| crystal | space group | system | method | remark | result |
|---|---|---|---|---|---|
| Ba2NbO(PO4)2F | #4 | - | HSE06 | - | high-frequency dielectric constant 2.82; refr. index 1.68; refractive index anisotropy (Δn) 0.024; reflectance in the transparent region below the gap 0.064; electronic polarizability volume 20.8 Å³ per formula unit |
| Mg2Al2Se5 | #164 | - | r2SCAN and r2SCAN+rVV10 | - | high-frequency dielectric constant 5.38; lattice contribution to the static dielectric constant 4.05; refr. index 2.32; refractive index anisotropy (Δn) 0.038; reflectance in the transparent region below the gap 0.158; electronic polarizability volume 29.5 Å³ per formula unit |
| Ba3Co(CN)3 | P63/m | - | r²SCAN | - | high-frequency dielectric constant 6.21; lattice contribution to the static dielectric constant 7.70; refr. index 2.49; refractive index anisotropy (Δn) 0.209; reflectance in the transparent region below the gap 0.183; electronic polarizability volume 31.2 Å³ per formula unit |
| TiTaO4 | #35 | - | r2SCAN+U and HSE06 | has imaginary modes | high-frequency dielectric constant 5.26; refr. index 2.29; refractive index anisotropy (Δn) 0.226; reflectance in the transparent region below the gap 0.154; electronic polarizability volume 9.60 Å³ per formula unit; ωLO,max 849 cm^-1 |
| MnVSb2O8 | Cmmm | - | r2SCAN+U and HSE06 | - | high-frequency dielectric constant 4.45; lattice contribution to the static dielectric constant 7.29; refr. index 2.11; refractive index anisotropy (Δn) 0.247; reflectance in the transparent region below the gap 0.127; electronic polarizability volume 17.1 Å³ per formula unit |
| orthorhombic DyFeO3 | - | r2SCAN-D4 optimized structure | HSE06 | on the structure from r²SCAN+D4 | high-frequency dielectric constant 4.99 |
| Zn2Ta2O7 | #15 | - | r²SCAN | has imaginary modes | high-frequency dielectric constant 3.79; refr. index 1.95; refractive index anisotropy (Δn) 0.045; reflectance in the transparent region below the gap 0.103; electronic polarizability volume 17.1 Å³ per formula unit; ωLO,max 968 cm^-1 |
| Pb2O(SO4) | #12 | - | r2SCAN0 | - | high-frequency dielectric constant 3.53; min ω_opt(Γ) 36 cm^-1; maximum phonon frequency ω_max at Γ (with NAC) 1225 cm^-1 |